Rb₂SrCdBi₂ (Pmc2₁); r2SCAN+rVV10; E_above_hull: 0.0 meV atom⁻¹; atomization energy per atom: 2.34 eV/atom; mass per unit volume: 5.95 g cm⁻³; formation energy per atom including spin-orbit coupling: -0.654 eV/atom
FeGa₂O₄ (P3̄m1); r2SCAN+rVV10; calculated bandgap: 0.0 eV
La₄As₂SbBi (P2/m), Lu-on-La substitution (Lu_La) (next to 3 As, 2 Bi and 1 Sb), 1 in 16; r²SCAN; lattice constant a: 7.787 Å; unit-cell parameter b: 4.494 Å; c-axis lattice parameter: 7.842 Å; avg. dopant–NN distance (6 neighbors): 3.088 Å; atomic volume change ΔΩ/Ω_0: -1.364 %
LiBiTe₂ (R3̄m), neutral Te vacancy (V_Te), Te-rich; r2SCAN+rVV10; defect formation energy: 1.9 eV
CrTi₆O₁₂ (P1̄); r2SCAN+U; per-axis rms displacement of Cr atoms from equilibrium at 298 K: 0.056 Å; per-axis rms displacement of Ti atoms from equilibrium at 298 K: 0.066 Å; per-axis rms displacement of O atoms from equilibrium at 298 K: 0.075 Å
YScN₂ (P3̄m1), C-on-N substitution (C_N) (next to 6 Y), 1 in 24; r2SCAN+D3(BJ)-ATM; substitution energy: 4.3 eV
HfO₂(001) (P4₂/nmc)/HfZrO₄(001) (P2₁) [ferroelectric hafnia (100)] interface; r2SCAN+rVV10; interfacial work of separation: 3.67 J/m^2; minimum interfacial distance: 2.13 Å; interface dipole: 0.04 eV
Ca₃Sb₄ (Fdd2); r2SCAN+rVV10; calculated band gap including spin-orbit coupling: 0.00 eV